Computed values

When SrAg2SnSe2S2 in #5 is calculated with r2SCAN+rVV10 and r2SCAN (remark: signs depend on the cell's orientation), the piezoelectric matrix element d34 (strain-charge form) is 1.1 pC/N and the piezoelectric matrix element d36 (strain-charge form) is -8.0 pC/N.
When HgZnSe2 in I-42d is calculated with r2SCAN+rVV10 and r2SCAN (remark: signs depend on the cell's orientation), the piezoelectric matrix element d14 (strain-charge form) is 9.6 pC/N and the piezoelectric matrix element d36 (strain-charge form) is 9.6 pC/N.
We ran r2SCAN+rVV10 and r2SCAN on SrCaZnBi2 in #36 (remark: signs depend on the cell's orientation) and found that its piezoelectric matrix element d15 (strain-charge form) is 3.8 pC/N, its piezoelectric matrix element d24 (strain-charge form) is 14.3 pC/N, its piezoelectric matrix element d31 (strain-charge form) is 5.5 pC/N, its piezoelectric matrix element d32 (strain-charge form) is 9.4 pC/N and its piezoelectric matrix element d33 (strain-charge form) is -19.9 pC/N.
When Cu3TaTeSe2S in Cm is calculated with DFT (r2SCAN) (remark: signs depend on the cell's orientation), the piezoelectric matrix element d31 (strain-charge form) is -2.7 pC/N, the piezoelectric matrix element d32 (strain-charge form) is 3.1 pC/N, the piezoelectric matrix element d33 (strain-charge form) is 0.3 pC/N and the piezoelectric matrix element d35 (strain-charge form) is 0.7 pC/N.
When Ga4AlSb5 in R3m is calculated with r2SCAN+rVV10 and r2SCAN (remark: signs depend on the cell's orientation), the piezoelectric matrix element d15 (strain-charge form) is 2.7 pC/N, the piezoelectric matrix element d22 (strain-charge form) is 1.8 pC/N, the piezoelectric matrix element d31 (strain-charge form) is 1.2 pC/N and the piezoelectric matrix element d33 (strain-charge form) is -2.4 pC/N.
We ran r2SCAN+rVV10 and r2SCAN on NH4BAsO4F in #9 (remark: signs depend on the cell's orientation) and found that its piezoelectric matrix element d31 (strain-charge form) is -0.5 pC/N, its piezoelectric matrix element d32 (strain-charge form) is 0.6 pC/N, its piezoelectric matrix element d33 (strain-charge form) is -3.5 pC/N and its piezoelectric matrix element d35 (strain-charge form) is -1.8 pC/N.
When AlTiO3 in #1 is calculated with r2SCAN+U and HSE06 (remark: signs depend on the cell's orientation), the piezoelectric matrix element d31 (strain-charge form) is -0.4 pC/N, the piezoelectric matrix element d32 (strain-charge form) is 0.3 pC/N, the piezoelectric matrix element d33 (strain-charge form) is 0.4 pC/N, the piezoelectric matrix element d34 (strain-charge form) is 1.5 pC/N, the piezoelectric matrix element d35 (strain-charge form) is -2.7 pC/N and the piezoelectric matrix element d36 (strain-charge form) is 2.0 pC/N.
We ran DFT (r2SCAN) on gallium monoxide in #44 (remark: signs depend on the cell's orientation) and found that its piezoelectric matrix element d15 (strain-charge form) is -1.1 pC/N, its piezoelectric matrix element d24 (strain-charge form) is -1.0 pC/N, its piezoelectric matrix element d31 (strain-charge form) is -1.1 pC/N, its piezoelectric matrix element d32 (strain-charge form) is 3.1 pC/N and its piezoelectric matrix element d33 (strain-charge form) is 7.4 pC/N.
When Ag3SbS4 in #31 is calculated with DFT (r2SCAN) (remark: signs depend on the cell's orientation), the piezoelectric matrix element d15 (strain-charge form) is 17.7 pC/N, the piezoelectric matrix element d24 (strain-charge form) is 20.3 pC/N, the piezoelectric matrix element d31 (strain-charge form) is 3.8 pC/N, the piezoelectric matrix element d32 (strain-charge form) is 10.5 pC/N and the piezoelectric matrix element d33 (strain-charge form) is -13.5 pC/N.
When half-Heusler DyNiBi is calculated with DFT (r2SCAN) (remark: signs depend on the cell's orientation), the piezoelectric matrix element d14 (strain-charge form) is 4.3 pC/N.
We ran r2SCAN+rVV10 and r2SCAN on CaLaAsSe in #160 (remark: signs depend on the cell's orientation) and found that its piezoelectric matrix element d15 (strain-charge form) is -1.9 pC/N, its piezoelectric matrix element d22 (strain-charge form) is 0.8 pC/N, its piezoelectric matrix element d31 (strain-charge form) is 0.3 pC/N and its piezoelectric matrix element d33 (strain-charge form) is -0.1 pC/N.
When Ca2MnAs2 in #36 is calculated with r2SCAN and PBEsol+U (remark: signs depend on the cell's orientation), the piezoelectric matrix element d15 (strain-charge form) is -1.4 pC/N, the piezoelectric matrix element d24 (strain-charge form) is -9.6 pC/N, the piezoelectric matrix element d31 (strain-charge form) is 0.4 pC/N, the piezoelectric matrix element d32 (strain-charge form) is -9.2 pC/N and the piezoelectric matrix element d33 (strain-charge form) is 11.8 pC/N.
We ran DFT (r2SCAN) on SrGeOSe2 in #19 (remark: signs depend on the cell's orientation) and found that its piezoelectric matrix element d14 (strain-charge form) is -8.2 pC/N, its piezoelectric matrix element d25 (strain-charge form) is 0.3 pC/N and its piezoelectric matrix element d36 (strain-charge form) is -11.2 pC/N.
When CuAu-type In0.5Ga0.5As is calculated with r2SCAN+rVV10 and r2SCAN (remark: signs depend on the cell's orientation), the piezoelectric matrix element d15 (strain-charge form) is 3.0 pC/N and the piezoelectric matrix element d31 (strain-charge form) is 1.9 pC/N.
We ran DFT (r2SCAN) on Na6WP4 in #186 (remark: signs depend on the cell's orientation) and found that its piezoelectric matrix element d15 (strain-charge form) is 1.4 pC/N, its piezoelectric matrix element d31 (strain-charge form) is 4.3 pC/N and its piezoelectric matrix element d33 (strain-charge form) is -11.9 pC/N.
We ran r2SCAN+rVV10 and r2SCAN on HgCd2S3 in #9 (remark: signs depend on the cell's orientation) and found that its piezoelectric matrix element d11 (strain-charge form) is 7.8 pC/N, its piezoelectric matrix element d12 (strain-charge form) is -8.2 pC/N, its piezoelectric matrix element d13 (strain-charge form) is 0.4 pC/N, its piezoelectric matrix element d15 (strain-charge form) is 10.9 pC/N, its piezoelectric matrix element d24 (strain-charge form) is 11.9 pC/N and its piezoelectric matrix element d26 (strain-charge form) is -15.0 pC/N.